DFT results

When hole carriers in monoclinic Rb3BAs2 in C2/c is calculated with HSE06 + SOC, the (PF/τ)_max (300 K) is 6.1 ×10¹⁰ W/(m K² s), the (PF/τ)_max (600 K) is 12 ×10¹⁰ W/(m K² s) and the (PF/τ)_max (900 K) is 15 ×10¹⁰ W/(m K² s).
When free carriers (electrons) in tetragonal silver gallium telluride in P-4m2 is calculated with r²SCAN + SOC (remark: The undoped crystal's own electrons and holes change the coefficient by 10 μV/K or more up to 10¹⁸ per cm³ at 300 K, up to 10¹⁹ at 600 K and up to 10¹⁹ at 900 K, and the second set's often at heavier doping and lower temperature too. Those values hang on the gap, and on giving electrons and holes the same relaxation time. r2SCAN usually makes a gap too narrow. HSE06 gives these bands a gap of 0.31 eV), the (PF/τ)_max (300 K) is 4.1 ×10¹⁰ W/(m K² s), the (PF/τ)_max (600 K) is 14 ×10¹⁰ W/(m K² s) and the (PF/τ)_max (900 K) is 32 ×10¹⁰ W/(m K² s).
We ran HSE06 + SOC on hole carriers in triclinic SbSeS5 in P1 and found that its (PF/τ)_max (300 K) is 9.5 ×10¹⁰ W/(m K² s), its (PF/τ)_max (600 K) is 10 ×10¹⁰ W/(m K² s) and its (PF/τ)_max (900 K) is 10 ×10¹⁰ W/(m K² s).
We ran HSE06 + SOC on hole carriers in orthorhombic Ca2MgO3 in Immm and found that its (S²σ/τ)_max at room temperature subject to abs(S) ≥ 100 μV/K is 13 ×10¹⁰ W/(m K² s).
We ran HSE06 + SOC on free carriers (electrons) in orthorhombic Ag2PdO2 in Immm and found that its (PF/τ)_max (300 K) is 5.1 ×10¹⁰ W/(m K² s), its (PF/τ)_max (600 K) is 18 ×10¹⁰ W/(m K² s) and its (PF/τ)_max (900 K) is 35 ×10¹⁰ W/(m K² s).
We ran r²SCAN + SOC on hole carriers in orthorhombic copper indium sulfide in Pna21 (remark: The undoped crystal's own electrons and holes change the coefficient by 10 μV/K or more up to 10¹⁹ per cm³ at 600 K and up to 10²⁰ at 900 K, and the second set's often at heavier doping and lower temperature too. Those values, of which some even have their sign reversed, hang on the gap, and on giving electrons and holes the same relaxation time. r2SCAN usually makes a gap too narrow. HSE06 gives these bands a gap of 1.21 eV) and found that its (S²σ/τ)_max at room temperature subject to abs(S) ≥ 100 μV/K is 10 ×10¹⁰ W/(m K² s).
When holes in MgZnTeSe in R3m is calculated with HSE06 + SOC, the (PF/τ)_max (300 K) is 5.5 ×10¹⁰ W/(m K² s), the (PF/τ)_max (600 K) is 12 ×10¹⁰ W/(m K² s) and the (PF/τ)_max (900 K) is 18 ×10¹⁰ W/(m K² s).
When hole carriers in clinopyroxene CaMgGe2O6 is calculated with HSE06 + SOC, the (PF/τ)_max (300 K) is 13 ×10¹⁰ W/(m K² s), the (PF/τ)_max (600 K) is 23 ×10¹⁰ W/(m K² s) and the (PF/τ)_max (900 K) is 24 ×10¹⁰ W/(m K² s).
When holes in Zn2SnF6 in P-31m is calculated with r²SCAN + SOC, the (PF/τ)_max (300 K) is 8.6 ×10¹⁰ W/(m K² s), the (PF/τ)_max (600 K) is 24 ×10¹⁰ W/(m K² s) and the (PF/τ)_max (900 K) is 39 ×10¹⁰ W/(m K² s).
When free carriers (electrons) in rhombohedral CdZnTeSe in R3m is calculated with r²SCAN + SOC, the (PF/τ)_max (300 K) is 1.3 ×10¹⁰ W/(m K² s), the (PF/τ)_max (600 K) is 3.5 ×10¹⁰ W/(m K² s) and the (PF/τ)_max (900 K) is 6.4 ×10¹⁰ W/(m K² s).
We ran r²SCAN + SOC on free carriers (electrons) in tetragonal platinum monosulfide in P42/m (remark: The undoped crystal's own electrons and holes change the coefficient by 10 μV/K or more up to 10¹⁹ per cm³ at 600 K and up to 10²⁰ at 900 K, and the second set's often at heavier doping and lower temperature too. Those values hang on the gap, and on giving electrons and holes the same relaxation time. r2SCAN usually makes a gap too narrow. HSE06 gives these bands a gap of 1.19 eV) and found that its (PF/τ)_max (300 K) is 6.7 ×10¹⁰ W/(m K² s), its (PF/τ)_max (600 K) is 21 ×10¹⁰ W/(m K² s) and its (PF/τ)_max (900 K) is 36 ×10¹⁰ W/(m K² s).
When hole carriers in triclinic AsS2 in P-1 is calculated with HSE06 + SOC, the (PF/τ)_max (300 K) is 25 ×10¹⁰ W/(m K² s), the (PF/τ)_max (600 K) is 52 ×10¹⁰ W/(m K² s) and the (PF/τ)_max (900 K) is 70 ×10¹⁰ W/(m K² s).
When electrons in Mg2Cd2TeSe3 in C2 is calculated with r²SCAN + SOC, the (PF/τ)_max (300 K) is 1.7 ×10¹⁰ W/(m K² s), the (PF/τ)_max (600 K) is 4.6 ×10¹⁰ W/(m K² s) and the (PF/τ)_max (900 K) is 8.2 ×10¹⁰ W/(m K² s).
We ran r²SCAN + SOC on hole carriers in orthorhombic YTeO3(NO3) in Cmce and found that its (PF/τ)_max (300 K) is 5.3 ×10¹⁰ W/(m K² s), its (PF/τ)_max (600 K) is 7.4 ×10¹⁰ W/(m K² s) and its (PF/τ)_max (900 K) is 7.9 ×10¹⁰ W/(m K² s).
When hole carriers in trigonal Pd3V2S8 in P-3m1 is calculated with r²SCAN + SOC (remark: The undoped crystal's own electrons and holes change the coefficient by 10 μV/K or more up to 10¹⁹ per cm³ at 900 K, and the second set's often at heavier doping and lower temperature too. Those values hang on the gap, and on giving electrons and holes the same relaxation time. r2SCAN usually makes a gap too narrow. HSE06 gives these bands a gap of 1.71 eV), the (PF/τ)_max (300 K) is 15 ×10¹⁰ W/(m K² s), the (PF/τ)_max (600 K) is 29 ×10¹⁰ W/(m K² s) and the (PF/τ)_max (900 K) is 36 ×10¹⁰ W/(m K² s).
We ran r²SCAN + SOC on hole carriers in hexagonal zinc(II) oxide in P63mc (remark: The undoped crystal's own electrons and holes change the coefficient by 10 μV/K or more up to 10¹⁸ per cm³ at 900 K, and the second set's often at heavier doping and lower temperature too. Those values hang on the gap, and on giving electrons and holes the same relaxation time. r2SCAN usually makes a gap too narrow) and found that its (PF/τ)_max (300 K) is 11 ×10¹⁰ W/(m K² s), its (PF/τ)_max (600 K) is 29 ×10¹⁰ W/(m K² s) and its (PF/τ)_max (900 K) is 47 ×10¹⁰ W/(m K² s).